Computed values

When Tl2Cu2SnS4 [Ibam] is calculated with revPBE, the unit cell volume (36 atoms) is 898.2 Å³.
When Cu2Te2Y7 [Imm2] is calculated with r²SCAN+rVV10, the cell volume V is 592.7 Å³, the number of formula units Z is 2 and the volume per atom is 26.94 Å³.
We ran OFR2 on AlB2-type B2Sc [P6/mmm] and found that its unit cell volume is 30.10 Å³, its number of formula units Z is 1 and its volume per atom is 10.03 Å³.
We ran r²SCAN+rVV10 on GeSb2Se2Te2 [R3m] and found that its unit cell volume (hexagonal axes, 21 atoms) is 598.7 Å³.
We ran PBEsol on Si3C2Ge [P3m1] and found that its volume of the conventional unit cell is 155.7 Å³ and its number of formula units Z is 2.
We ran vdW-DF3-opt2 on IRhSe [P6_3mc] and found that its cell volume V is 145.1 Å³, its number of formula units Z is 2 and its volume per atom is 24.19 Å³.
When AuNiPd2 [P4/mmm] is calculated with r²SCAN, the volume of the unit cell (Z = 1) is 58.34 Å³.
When O3SbV [R-3] is calculated with r²SCAN+rVV10, the unit cell volume (hexagonal axes) is 440.7 Å³ and the number of atoms in the cell is 30.
We ran SevenNet-l3i5 (machine-learned potential) on ordered HgS0.5Se0.5 [P4/nmm] and found that its unit cell volume is 186.3 Å³ and its number of atoms in the cell is 8.
When Bi5HfLa3 [P6_3/mcm] is calculated with r²SCAN+rVV10, the unit cell volume is 542.5 Å³ and the number of formula units Z is 2.
We ran r²SCAN+U on rhombohedral CoF6Zr and found that its unit cell volume (hexagonal axes, 24 atoms) is 362.2 Å³.
When CGe [P-6m2] is calculated with rev-vdW-DF2, the unit cell volume (2 atoms) is 22.55 Å³ and the volume per atom is 11.28 Å³.
When ordered Si1.5Sn0.5C [Cmc2_1] is calculated with r²SCAN, the conventional cell volume (24 atoms) is 337.1 Å³.
We ran MACE-MPA-0 (machine-learned potential) on BiCa3N [P6_3/mmc] and found that its unit-cell volume (10 atoms) is 255.9 Å³.
When NaCa2Ga2N2F [Cmcm] is calculated with r²SCAN, the conventional cell volume is 488.3 Å³, the number of formula units Z is 4 and the volume per atom is 15.26 Å³.
We ran SevenNet-0 (machine-learned potential) on Cd2MgO5Zn2 [P1] and found that its cell volume is 140.7 Å³ and its number of formula units Z is 1.